First-principles data

[r2SCAN] Ca6Pd2Si (#189): real permittivity ε′ at 633 nm = -3.3, imaginary part of the dielectric constant at a wavelength of 633 nm = 15
[r2SCAN] LaMg2Ga2 (#139): real permittivity ε′ at 633 nm = -3.3, imaginary part of the dielectric constant at a wavelength of 633 nm = 20
[r2SCAN] Ti3Pd5 (#72): real permittivity ε′ at 633 nm = 10, imaginary part of the dielectric constant at a wavelength of 633 nm = 23
[r2SCAN] gold monosulfide (#15): real permittivity ε′ at 633 nm = 2.9, imaginary part of the dielectric constant at a wavelength of 633 nm = 4.7
[r2SCAN] TaAlB4 (#71): real permittivity ε′ at 633 nm = 0.29, imaginary part of the dielectric constant at a wavelength of 633 nm = 18
[r2SCAN] MgPd2Zn2 (C2/m): real permittivity ε′ at 633 nm = -12, imaginary part of the dielectric constant at a wavelength of 633 nm = 10
[r2SCAN+rVV10] GeSb4Te4 (#164): real permittivity ε′ at 633 nm = -18, imaginary part of the dielectric constant at a wavelength of 633 nm = 49
[r2SCAN] PtZn5 (#12): real permittivity ε′ at 633 nm = -14, imaginary part of the dielectric constant at a wavelength of 633 nm = 22
[r2SCAN] Ca4AlSn3 (#25): real permittivity ε′ at 633 nm = 9.1, imaginary part of the dielectric constant at a wavelength of 633 nm = 13
[r2SCAN] FePS (#10): real permittivity ε′ at 633 nm = 19, imaginary part of the dielectric constant at a wavelength of 633 nm = 13
[r2SCAN] TaIrAu (#44): real permittivity ε′ at 633 nm = 17, imaginary part of the dielectric constant at a wavelength of 633 nm = 17
[r2SCAN] Y4Zn2InAl (#166): real permittivity ε′ at 633 nm = 2.9, imaginary part of the dielectric constant at a wavelength of 633 nm = 24